At the MACE-MPA-0 (machine-learned potential) level, VRuPtAu (space group Pmmm) shows a G$_{VRH}$ of 109.0 GPa, a modulus of elasticity (Hill average) of 283.0 GPa, a Voigt-Reuss-Hill Poisson ratio ν$_{VRH}$ of 0.298, a longitudinal wave velocity of the polycrystalline aggregate of 5.013 km/s, a transverse elastic wave velocity in the polycrystal of 2.689 km/s and a Debye temperature from elastic wave velocities of 362.7 K.